Calculated properties

Crystal	Space group	Method	Remark	Result
Fr$_2$HgF$_4$	I4/mmm	r2SCAN	-	conventional cell volume 325.5 Å³; number of atoms in the cell 14; volume per atom 23.25 Å³
Cu8Ti3	C2/m	r2SCAN	-	conventional cell volume 282.4 Å³; number of atoms in the cell 22
Ru$_4$CuPtAl$_6$	C2/m	PBEsol	-	conventional cell volume 317.2 Å³; number of formula units Z 2
Mg2SeTe	R-3m	LAK	-	conventional cell volume (hexagonal axes, 12 atoms) 286.3 Å³; volume per atom 23.85 Å³
TaRh2Cu	Fm-3m	HSE06	-	conventional cell volume 225.5 Å³; number of formula units Z 4; volume per atom 14.09 Å³
Cd$_5$HgS$_6$	Pm	Stillinger-Weber (force field)	-	conventional cell volume (12 atoms) 298.6 Å³
chalcopyrite InGaP$_2$	-	SevenNet-l3i5 (machine-learned potential)	-	conventional cell volume 376.1 Å³; number of atoms in the cell 16
Cu$_6$OF$_{11}$	P1	r2SCAN	-	conventional cell volume (Z = 1) 200.7 Å³
Ca3GaN3	Cmcm	r2SCAN	-	conventional cell volume (Z = 4) 443.8 Å³; volume per atom 15.85 Å³
Sn4Pb2SiC	I-4	HSE06	-	conventional cell volume (Z = 2) 450.3 Å³
ZnHg2S3	Cc	Stillinger-Weber (force field)	-	conventional cell volume (24 atoms) 557.4 Å³; volume per atom 23.22 Å³
ZnS	P6$_2$22	PBEsol	-	conventional cell volume (6 atoms) 104.2 Å³
VB	I41/amd	r2SCAN	-	conventional cell volume (Z = 8) 143.4 Å³
SiSn	R3m	GFN1-xTB (tight binding)	-	conventional cell volume (hexagonal axes) 1153 Å³; number of formula units Z 21
CdZn$_4$S$_5$	I$\bar{4}$m2	Stillinger-Weber (force field)	-	conventional cell volume 414.4 Å³; number of formula units Z 2
LaMoP$_3$	Ama2	PBE	doubtful: it relaxed to a cell whose proportions differ from the given one's by over 8%	conventional cell volume 529.7 Å³; number of atoms in the cell 20; volume per atom 26.48 Å³